{"compound": "TiTaFeIr", "space_group": "No. 216", "method": "MACE-MPA-0 (machine-learned potential)", "unit-cell volume (Z = 4) [Å³]": 239.9}
{"compound": "ordered Ge₀.₈₁₂₅Si₀.₁₈₇₅", "space_group": "No. 8", "method": "DFT-PBE", "conventional cell volume [Å³]": 743.3, "number of atoms in the cell": 32}
{"compound": "ZnCd3O4", "space_group": "P-43m", "method": "WC", "volume of the conventional unit cell (8 atoms) [Å³]": 119.9}
{"compound": "MnO", "space_group": "No. 189", "method": "HSE03", "cell volume (Z = 3) [Å³]": 72.78, "volume per atom [Å³]": 12.13}
{"compound": "Ti3ZnC2", "space_group": "P63/mmc", "method": "DFT-r2SCAN", "cell volume V (Z = 2) [Å³]": 150.6}
{"compound": "LiZrRuAs", "space_group": "No. 216", "method": "PET-OMAD-S (machine-learned potential)", "cell volume V (Z = 4) [Å³]": 235.5, "volume per atom [Å³]": 14.72}
{"compound": "Ag₃TeS", "space_group": "No. 147", "method": "r2SCAN+rVV10", "cell volume V (Z = 2) [Å³]": 208.3, "volume per atom [Å³]": 20.83}
{"compound": "ordered Mg₀.₅Cd₀.₅In₂O₄", "space_group": "No. 216", "method": "DFT-PBEsol", "conventional cell volume [Å³]": 748.3, "number of atoms in the cell": 56}
{"compound": "LiTi3N4", "space_group": "Cmmm", "method": "DFT-r2SCAN", "unit cell volume [Å³]": 148.3, "number of atoms in the cell": 16, "volume per atom [Å³]": 9.270}
{"compound": "Ru₂Ir", "space_group": "No. 164", "method": "CHGNet 0.3.0 (machine-learned potential)", "cell volume (Z = 1) [Å³]": 42.59}
{"compound": "ScInTe₂", "space_group": "No. 8", "method": "DFT-PBEsol", "unit cell volume [Å³]": 233.4, "number of formula units Z": 2}
{"compound": "SrSc₄HfN₆", "space_group": "No. 164", "method": "DFT-r2SCAN", "unit cell volume (12 atoms) [Å³]": 150.0}
{"compound": "BaCuAgSnGe", "space_group": "Imm2", "method": "DFT-PBEsol", "unit cell volume (10 atoms) [Å³]": 227.0, "volume per atom [Å³]": 22.70}
{"compound": "Fe₂Si₃", "space_group": "No. 116", "method": "DFT-PBEsol", "unit cell volume [Å³]": 233.1, "number of atoms in the cell": 20, "volume per atom [Å³]": 11.65}
{"compound": "Sr₃Al₂O₆", "space_group": "No. 139", "method": "DFT-PBEsol", "volume of the unit cell [Å³]": 280.6, "number of atoms in the cell": 22}
{"compound": "Sc₂AsTe", "space_group": "No. 166", "method": "OFR2", "volume of the unit cell (hexagonal axes) [Å³]": 268.5, "number of atoms in the cell": 12}
{"compound": "In2GaAlP4", "space_group": "Cm", "method": "MACE-MPA-0 (machine-learned potential)", "volume of the conventional unit cell [Å³]": 378.0, "number of formula units Z": 2}
{"compound": "BaZn9Al2", "space_group": "I41/amd", "method": "DFT-r2SCAN", "unit cell volume (Z = 4) [Å³]": 815.5}
{"compound": "tetragonal GdC₂", "method": "HSE06+D3", "unit cell volume [Å³]": 83.70, "number of atoms in the cell": 6}
{"compound": "YTeI", "space_group": "No. 129", "method": "MS2", "unit-cell volume [Å³]": 187.6, "number of formula units Z": 2}
{"compound": "Ca₄Pd₂Au", "space_group": "No. 166", "method": "PET-MAD-S 1.6 (machine-learned potential)", "unit cell volume (hexagonal axes) [Å³]": 533.0, "number of formula units Z": 3}
{"compound": "Ca₂Pt₂Hg", "space_group": "No. 71", "method": "DFT-PBEsol", "cell volume V (10 atoms) [Å³]": 217.5}
{"compound": "Mg3Pd4Al", "space_group": "I4/mmm", "method": "PET-MAD-S 1.6 (machine-learned potential)", "unit cell volume (Z = 2) [Å³]": 244.6}
{"compound": "ordered CdSe₀.₅Te₀.₅", "space_group": "No. 115", "method": "DFT-r2SCAN", "volume of the unit cell [Å³]": 127.9, "number of atoms in the cell": 4}